GdTe3 (gadolinium tritelluride) in Cmcm
functional: r²SCAN+D3(BJ)
remark: other calculations of this phase find no net moment
magnetic moment: 6.97 μB per formula unit

Cr4AgZnTe5Se3 in Cm
functional: r²SCAN+rVV10
remark: another spin order may be lower
magnetic moment per formula unit: 11.57 μB

intermetallic EuHg in Pm-3m
functional: DFT (r2SCAN)
magnetic moment per formula unit: 0.00 μB

Mn3Fe3Co2Ni2 in P4mm
functional: DFT-PBEsol
remark: doubtful; another spin order may be lower
magnetic moment per formula unit: 8.27 μB

plutonium cobalt silicide PuCo2Si2 in Fmmm
functional: MS-PBEl
remark: doubtful; another spin order may be lower
net moment: 5.06 μB/formula unit

potassium copper antimonide K4CuSb3 in I2_12_12_1
functional: DFT (r2SCAN)
total magnetic moment per formula unit: 0.00 μB

Heusler NbCo2Al
functional: DFT (LDA)
net magnetic moment: 1.80 μB per formula unit

barium gallium aluminum oxide Ba3Ga2Al2O9 in C2
functional: DFT (r2SCAN)
magnetic moment per formula unit: 0.00 μB

ScGaP2S6 in R3
functional: r²SCAN+rVV10
magnetic moment per formula unit: 0.00 μB

zinc tin oxide ZnSnO in Pm
functional: r²SCAN+rVV10
magnetic moment: 0.00 μB/formula unit

strontium zirconium nitride SrZrN2 in P4/nmm
functional: DFT (r2SCAN)
net magnetic moment per f.u.: 0.00 μ_B

calcium nickel silicide CaNiSi3 in Cmmm
functional: DFT (r2SCAN)
magnetic moment: 0.00 μB per formula unit

MgGeO3 (magnesium metagermanate) in P2_1/m
functional: DFT (r2SCAN)
magnetic moment: 0.00 μB/formula unit

lithium silver strontium fluoride Li4Ag3SrF12 in Im-3
functional: DFT (r2SCAN)
magnetic moment: 3.0 μB per formula unit

tantalum tungsten germanide TaW2Ge in Ama2
functional: DFT (r2SCAN)
magnetic moment per formula unit: 0.00 μB

MnB2 in P6/mmm
functional: DFT-PBE
remark: not the ground state
total spin moment: 1.74 μB per formula unit

intermetallic VFeCoPt in Pmmm
functional: WC
remark: doubtful
net magnetic moment: 1.75 μB/formula unit

Li2Fe2B2O7 in P-31c
functional: PBE+U
net moment per formula unit: 0.00 μB

intermetallic CuCoAl in P-62m
functional: PBEsol+SOC
remark: another spin order may be lower
net magnetic moment: 0.58 μB per formula unit

Zn2MoO4(TeO3) in P2_1
functional: DFT (r2SCAN)
total magnetic moment: 0.00 μB per formula unit

SrPd3Ga2 in P6/mmm
functional: DFT (r2SCAN)
total magnetic moment: 0.00 μB per formula unit

Sr2CuGeSi2 in Fmmm
functional: DFT (r2SCAN)
net magnetic moment per f.u.: 0.00 μ_B

GdC2 in I4/mmm
functional: r²SCAN0
remark: in its own antiferromagnetic order
total spin moment: 0.00 μB per formula unit

intermetallic LaMg2Pt3 in P6/mmm
functional: DFT (r2SCAN)
magnetic moment per formula unit: 0.00 μB

Ti2SiO6 in Fdd2
functional: r²SCAN+U
total spin moment: 0.00 μB per formula unit

Ti7Co3 in P63mc
functional: DFT (r2SCAN)
total magnetic moment: 0.00 μB/formula unit

ScSbNi2O6 in R3
functional: SCAN+rVV10
remark: not the ground state
net moment: 4.0 μB/formula unit

potassium silver oxide KAgO in I4/mmm
functional: DFT (r2SCAN)
magnetic moment: 0.00 μB per formula unit

chromium aluminum arsenide Cr2AlAs in P2_1
functional: DFT-PBE
remark: doubtful; another spin order may be lower
total spin moment per formula unit: 1.04 μB

MoReB2 in I41md
functional: DFT (r2SCAN)
magnetic moment: 0.00 μB per formula unit

intermetallic HfPd2 in P6_222
functional: r²SCAN+rVV10
total magnetic moment: 0.00 μB/formula unit

Pb2EuSbO6 in R-3
functional: DFT (r2SCAN)
magnetic moment per formula unit: 6.0 μB